Simulation summary

Cs2NiSe16 (P-4b2)
functional: r²SCAN+rVV10
V/N: 29.1 Å³ per atom

B19 VPt, 600 K
functional: DFT-r2SCAN
phonon frequency at which cumulative κ_lat reaches 50% of the total: 80 cm^-1
phonon frequency at which cumulative κ_lat reaches 90% of the total: 179 cm^-1

Fe3Co (R-3m)
functional: DFT-r2SCAN
ΔEf: -0.10 eV/atom

EuNb2V2O11 (R-3m)
functional: DFT-r2SCAN
net magnetization: 0.43 Bohr magnetons per atom

GaAlN2 (Pca21), (100) surface, 10.9 Å film
functional: DFT-r2SCAN
valence band maximum below the vacuum level: 5.84 eV

Ba3Fe2O6 (I4/mmm), at 300 K
functional: r²SCAN+U
lattice contribution to the thermal conductivity: 5.1 W/(m·K)
monoisotopic lattice thermal conductivity: 5.1 W/(m·K)
phonon thermal conductivity κph in grains of size 100 nm: 3.5 W/(m·K)
lattice component of thermal diffusivity: 2.2 mm²/s
CV: 2.27 MJ/(m³ K)
heat-capacity-weighted anharmonic phonon linewidth as a percentage of frequency: 3.1

tetragonal FeSe
functional: DFT-r2SCAN
ΔEf: -0.41 eV/atom
measured: formation enthalpy -75.3 kJ/mol (298 K)

Sc4Nb2Si3C3 (C2/c)
functional: DFT-r2SCAN
mean atoms-in-molecules (AIM) charge on Sc: 1.63 e
mean atoms-in-molecules (AIM) charge on Nb: 1.43 e
mean atoms-in-molecules (AIM) charge on Si: -1.10 e
mean atoms-in-molecules (AIM) charge on C: -2.03 e

PrAsO (Imm2), (110) facet
functional: DFT-r2SCAN
specific surface energy: 0.78 J/m^2

orthorhombic CaBr2(100) covered by monoclinic LuTaO4(11-1)
functional: r²SCAN+rVV10
work per unit area to separate the interface into two free surfaces: 0.44 J/m^2
shortest interatomic distance across the interface: 2.28 Å
dipole-induced potential shift at the interface: -1.24 eV

monoclinic HfO2 (P21/c), Al on Hf's site next to In on Hf's site
functional: PBE0
remark: the host may rearrange around Al_Hf–In_Hf(0)
(0/-2) level relative to the valence band maximum: 1.95 eV

α-RbYW2O8
functional: DFT-r2SCAN
number of 2p electrons per oxygen atom in filled states: 4.9
centroid of the occupied O 2p PDOS (E_VBM = 0): -1.99 eV

HfTiV6 (P4mm), 1 + 1 superlattice
functional: DFT-HSE06
calculated energy gap: 0.00 eV

Cr2MnRu (P4mm)
functional: DFT-r2SCAN
mean atoms-in-molecules (AIM) charge on Cr: 0.29 e
mean atoms-in-molecules (AIM) charge on Mn: 0.35 e
mean atoms-in-molecules (AIM) charge on Ru: -0.93 e

LiTlHgTe2 (C2/m)
functional: r²SCAN+rVV10
energy spacing of the two uppermost valence bands: 0.02 eV

Ag2BiTe3 (P21/m)
functional: r²SCAN+rVV10
layer exfoliation energy: 23.1 meV/Å^2
per-atom exfoliation energy: 106 meV atom⁻¹
Fermi-level DOS of the isolated layer: 0.34 per eV per atom
work function of the layer: 5.35 eV
layer thickness z_max − z_min from atomic coordinates: 4.23 Å